Simulation summary

According to r2SCAN+rVV10, triclinic C9H16ClNO5 [P-1, No. 2] has an atomic volume of 8.8 Å³/atom.

According to r2SCAN+U+rVV10, a (01-1) slab of triclinic Cr3In2F8 [P-1, No. 2] (terminated by In (out of InF), with F, F, Cr, InF, F, Cr, F, F (out of InF) and Cr beneath) has a computed Eg(surface) of 1.67 eV.

According to r2SCAN+D3(BJ), C4H10Br2CuN10 [P-1] has a min. optical phonon freq. at Γ (imag. as negative) of 58.09 cm⁻¹.

According to r2SCAN + spin-orbit coupling, hole carriers in trigonal SnK2As2S6 [P-3, No. 147] has a thermoelectric power at 900 K and a carrier density of 1e+18 cm⁻³ of 786 μV K⁻¹, a thermoelectric power at 900 K and a carrier density of 1e+19 cm⁻³ of 596 μV K⁻¹, a thermoelectric power at 900 K and a carrier density of 1e+20 cm⁻³ of 398 μV K⁻¹ and a thermoelectric power at 900 K and a carrier density of 1e+21 cm⁻³ of 198 μV K⁻¹.

At the r2SCAN level, tetragonal Pd2AgF6 [P42/mnm, No. 136] shows a theoretical density of 5.63 g/cc.

According to r2SCAN shifted to the HSE06 gap, cubic Mg3AgK4F12 [Im-3m, No. 229] has a direct absorption coefficient at 589 nm of 0.00 per μm and a limiting efficiency of a 0.5-micrometre-thick solar cell based on the direct absorption spectrum of 1.3 %.

At the r2SCAN level, SrRh2Ga [R-3m] shows a mean Sr Bader volume of 17.3 Å³, a mean Rh Bader volume of 20.9 Å³ and a mean Ga Bader volume of 14.3 Å³.

According to r2SCAN+rVV10, a (010) slab of orthorhombic Zn2CdMg2Se5 [Imm2, No. 44] has a surface energy per unit area of 0.53 J m⁻².

Measurements on Mn3Co2O8 (Pmn21) find a density of 5.13 g/cm³ (orthorhombic). At the r2SCAN+U level, orthorhombic Mn3Co2O8 [Pmn21, No. 31] shows a convex hull distance ΔE_hull of 0.0 meV per atom and a theoretical density of 5.18 g/cc.

At the r2SCAN level, Mn substituting for Ti in Ti2NbSi2 [P4/mbm] (1 in 12) shows an energy of substitution of 1.66 eV.

At the r2SCAN level, monoclinic Ga2AuPd [C2/m, No. 12] shows a density of states at the Fermi energy including spin-orbit interaction of 0.37 per eV per atom.

According to r2SCAN, LaPd4GaAl2 [R-3m] has an unscreened free-electron (Drude) plasma energy of 4.98 eV, a minimum unscreened plasma energy over polarizations of 3.67 eV, a lowest plasmon energy of 12.54 eV, a plasmonic quality factor −ε1/ε2 at 633 nm of 1.2, a solar-weighted absorptance of an optically thick sample of 33 % and a luminous transmittance of a 10 nm thick film of 45 %.

At the r2SCAN level, a (001) slab of tetragonal Nb2TaB2 [P4/mbm, No. 127] shows a surface energy per unit area of 3.64 J m⁻².

According to r2SCAN+rVV10, cubic Sr4As2Te [Fd-3m, No. 227] has a slope of Eg versus pressure of 13.0 meV/GPa, a computed derivative of the band gap with respect to ln V of -0.40 eV, a computed V(∂Eg^dir/∂V) of -0.47 eV and a bulk modulus B of 30.7 GPa.

According to r2SCAN shifted to the HSE06 gap + spin-orbit coupling, tetragonal Mg2PoS [I-42d, No. 122] has a n⊥c (λ = 589 nm) of 2.56 and a nc(589 nm) of 2.61.

According to r2SCAN+rVV10, Ba2ZnN2(001) covered by KMgF3(100) has a work of separation (WoS) of 2.09 J m⁻², a closest atomic contact across the interface of 2.09 angstrom and an interface dipole Δ of 1.12 eV.

According to r2SCAN shifted to the HSE06 gap, Na2Al2Si3O10·3H2O [Cc] has a photon energy at which the direct absorption coefficient reaches 1 μm⁻¹ of 7.30 eV, a computed excess of the optical onset over the energy gap of 0.87 eV, a photon energy at which the direct absorption coefficient reaches 10 μm⁻¹ of 8.19 eV, a direct absorption coefficient at 589 nm of 0.00 per μm and a limiting efficiency of a 0.5-micrometre-thick solar cell based on the direct absorption spectrum of 0.0 %.

According to r2SCAN, K3SnF7 [Cm] has an average K Bader charge of 0.90 e, an average Sn Bader charge of 2.83 e and an average F Bader charge of -0.79 e.

According to r2SCAN, Sr3Al2Si2 [Immm] has an intrinsic resistivity at 300 K of 56.0 μΩ-cm.

At the r2SCAN level, a (210) slab of tetragonal GaHg4Cu3 [P4/mmm, No. 123] shows a workfunction of 4.28 eV.

At the the RPA on a reaction (on r2SCAN's orbitals, with some energies from r2SCAN) level, MoAlGe [Fdd2] (reaction: uptake_S) (remark: with the correction of another form of a product) shows an energy released on reaction with solid S (RPA) of 1.89 eV per S atom.

At the HSE06 level, monoclinic PdCuLi2O4 [P2/m, No. 10] shows a computed band gap Eg of 2.18 eV.

According to HSE12, tetragonal SnRbCsI6 [P42/mmc, No. 131] (remark: doubtful: it includes the strain energy of another functional's geometry) has an energy difference ΔE with respect to the F-43m ordered configuration of -0.500 meV per atom.

At the r2SCAN + spin-orbit coupling level, hole carriers in monoclinic YSO [P21/c, No. 14] shows a thermoelectric power at 600 K and a carrier density of 1e+18 cm⁻³ of 755 μV K⁻¹, a thermoelectric power at 600 K and a carrier density of 1e+19 cm⁻³ of 557 μV K⁻¹, a thermoelectric power at 600 K and a carrier density of 1e+20 cm⁻³ of 358 μV K⁻¹ and a thermoelectric power at 600 K and a carrier density of 1e+21 cm⁻³ of 157 μV K⁻¹.